DFT results

tetragonal NiPt₃ (No. 123), (100) facet, NiPt termination above 2 Pt; DFT-r2SCAN; E_vac − E_F: 4.8 eV